* Cd3Rh4Sc [I4/mmm, #139]: r2SCAN unit cell volume (16 atoms) 259.5 Å³, volume per atom 16.22 Å³
* ZnHg2PbTe4 [Aem2, #39]: MACE-MPA-0 (machine-learned potential) cell volume V (32 atoms) 1222 Å³
* L10 PtZn: HSE06 conventional cell volume (2 atoms) 28.53 Å³, volume per atom 14.27 Å³
* Ga5PAs3Sb [Imm2, #44]: PET-MAD-S 1.6+D3(BJ) (machine-learned potential) conventional cell volume 460.7 Å³, number of formula units Z 2
* Mo5W3N8 [C2/m, #12]: PET-OMat-S (machine-learned potential) unit cell volume (32 atoms) 323.2 Å³, volume per atom 10.10 Å³
* CuCdZr [P-6m2, #187]: MACE-MPA-0 (machine-learned potential) cell volume (3 atoms) 55.08 Å³, volume per atom 18.36 Å³
* Sn2Si5C [I-4]: HSE06 unit-cell volume 315.0 Å³, number of atoms in the cell 16
* YBi [Pm-3m]: MS2 cell volume (Z = 1) 57.04 Å³
* WC-type MoN: PET-MAD-S 1.6 (machine-learned potential) volume of the unit cell (Z = 1) 20.19 Å³
* Al3In3PSb5 [P3m1, #156]: PBEsol cell volume V 363.5 Å³, number of formula units Z 1
* Mn6ZnGeN2 [P4/mmm]: MACE-MPA-0 (machine-learned potential) cell volume (Z = 1) 111.2 Å³, volume per atom 11.12 Å³
* Ga2AuCa [Cmcm, #63]: r2SCAN volume of the conventional unit cell 312.5 Å³, number of formula units Z 4
* OsNaRbF6 [P312, #149]: r2SCAN unit cell volume (9 atoms) 166.8 Å³
* BaRaCaWO6 [F-43m]: r2SCAN volume of the conventional unit cell (40 atoms) 604.3 Å³, volume per atom 15.11 Å³
* GaAlTiLi [Pmm2, #25]: MACE-MPA-0 (machine-learned potential) volume of the unit cell 121.9 Å³, number of formula units Z 2
* V7CrMg32O40 [P4/m, #83]: r²SCAN+U cell volume V (80 atoms) 760.0 Å³
* Al3InN3P [Pm, #6]: SevenNet-0 (machine-learned potential) unit cell volume (Z = 1) 111.8 Å³, volume per atom 13.98 Å³
* Cd2AgCu3Ge2S2Te6 [P1, #1]: MACE-MPA-0 (machine-learned potential) unit cell volume 449.6 Å³, number of formula units Z 1
* SnZrO4 [C2/c, #15]: r2SCAN unit cell volume (24 atoms) 275.2 Å³
* Pt2Pd [Immm, #71]: vdW-DF2 volume of the conventional unit cell 102.9 Å³, number of atoms in the cell 6
* Ag2CdI4 [I-4]: r²SCAN+rVV10 unit cell volume 509.6 Å³, number of formula units Z 2, volume per atom 36.40 Å³
* InScSe3 [Cm, #8]: PBEsol unit-cell volume (Z = 4) 495.5 Å³, volume per atom 24.78 Å³
* CuNi2Co3Te2 [P3m1, #156]: r2SCAN volume of the conventional unit cell (Z = 1) 135.3 Å³
* ZrN2O5 [P-1, #2]: r²SCAN+rVV10 unit cell volume (64 atoms) 952.3 Å³
* Zn4SSeTe2 [I-42m, #121]: LDA unit cell volume 386.0 Å³, number of formula units Z 2
* AgGe2Te3 [C2/c]: MACE-MPA-0 (machine-learned potential) unit-cell volume (Z = 4) 633.9 Å³
* ScTi2Mn9 [R-3m]: r2SCAN volume of the conventional unit cell (hexagonal axes, Z = 3) 541.1 Å³, volume per atom 15.03 Å³
* WCl4 [C2/m, #12]: BEEF-vdW unit-cell volume (Z = 4) 523.6 Å³
* lacunar spinel Mo4GaS8 [F-43m, #216]: r²SCANh volume of the unit cell 932.4 Å³, number of atoms in the cell 52, volume per atom 17.93 Å³
* NpTb3Rb3S8 [R-3m, #166]: r²SCAN+rVV10 volume of the unit cell (hexagonal axes, 45 atoms) 1298 Å³
* ZrHf3Sc [Cm, #8]: PET-OMAD-S (machine-learned potential) unit cell volume (10 atoms) 218.2 Å³
* InVO4 [Cmcm]: rVV10 unit cell volume 336.0 Å³, number of formula units Z 4